First-principles data

[MPB, on r2SCAN with the gap of HSE06] GeSiB5 (C2) (remark: the shortest wavelength that was tried): lower wavelength bound of a waveguide's anomalous-dispersion regime = 697 nm
[DFT (r2SCAN)] NaBa3Os2O9 (P63/mmc): shear modulus G = 37.6 GPa, Young modulus = 99.3 GPa, Poisson's ratio (μ) = 0.32, theoretical density = 7.40 g/cm3, bulk modulus of elasticity = 92.3 GPa
[HISS] CoCu3 (Cmcm), spins up-up-down-down (remark: doubtful: the result may owe much to the strain of another method's geometry): ΔE with respect to the parallel-spin start = 21.88 meV per Co atom
[DFT-PBEsol] triclinic BaB2SiSe6 (P1): lowest q = 0 optical phonon frequency ν_opt (minus sign if imaginary) = 59.63 cm⁻¹, relative permittivity εr (electronic contribution, averaged over directions) = 7.436, isotropically averaged refractive index n(λ → ∞) = 2.727
[OFR2] cubic TiPtCuIn (F-43m): formation enthalpy = -0.50 eV per atom
[r2SCAN+rVV10] orthorhombic AmI3 (Cmcm): spontaneous magnetization = 0.47 T, DOS spin polarization at EF = 96 %
[DFT (r2SCAN)] orthorhombic Ag2GeO3 (P212121): elastic stiffness constant C11 = 120 GPa, elastic stiffness constant C12 = 80.3 GPa, elastic stiffness constant C13 = 91.1 GPa, elastic stiffness constant C22 = 90.9 GPa, elastic stiffness constant C23 = 77.7 GPa, elastic stiffness constant C33 = 114 GPa
[DFT (r2SCAN)] orthorhombic Ta3Mo13 (Amm2): lightness (L*) = 82, CIELAB a* = 0.00, CIELAB b* = 0.00, CIELAB chroma C* = 1